When Ir6Ca4O19 (space group I23, no. 197) is calculated with DFT-r2SCAN, the DOS at EF is 0.19 per eV per atom.

We ran DFT-r2SCAN on ordered Ta1.5Nb1.5Pd (space group C2/m, no. 12) and found that its DOS at EF is 0.86 per eV per atom.

We ran DFT-r2SCAN on Sc4Cu3Ag (space group Pmmm) and found that its DOS at EF is 0.64 per eV per atom.

When Co2NiSi (space group I-4m2) is calculated with DFT-r2SCAN, the DOS at EF is 0.73 per eV per atom.

We ran DFT-r2SCAN on SnZrSc (space group P4/nmm, no. 129) and found that its DOS at EF is 0.54 per eV per atom.

When Hf3Ni (space group Cmcm) is calculated with DFT-r2SCAN, the DOS at EF is 1.10 per eV per atom.

We ran DFT-r2SCAN on Mg4NiPt15 (space group P4/mmm) and found that its DOS at EF is 0.90 per eV per atom.

When Bi4Au2YLa (space group P4mm, no. 99) is calculated with r2SCAN+rVV10, the DOS at EF is 0.37 per eV per atom.

We ran DFT-r2SCAN on InAg4F8 (space group R-3m, no. 166) and found that its DOS at EF is 0.43 per eV per atom.

We ran DFT-r2SCAN on Hf2NiS4 (space group Fd-3m, no. 227) and found that its DOS at EF is 0.21 per eV per atom.

We ran DFT-r2SCAN on La3RuCu (space group P-1) and found that its DOS at EF is 0.69 per eV per atom.

When Al7Co6Y7 (space group P4/mbm, no. 127) is calculated with DFT-r2SCAN, the DOS at EF is 0.48 per eV per atom.

We ran DFT-r2SCAN on In3AgY2 (space group Fmmm, no. 69) and found that its DOS at EF is 0.52 per eV per atom.

When BiPd3Ca (space group Imma, no. 74) is calculated with DFT-r2SCAN, the DOS at EF is 0.33 per eV per atom.

We ran DFT-r2SCAN on LaMg2Ni2 (space group C2/m) and found that its DOS at EF is 0.59 per eV per atom.

We ran DFT-r2SCAN on Pt3PdSc2Si4 (space group P-4m2, no. 115) and found that its DOS at EF is 0.48 per eV per atom.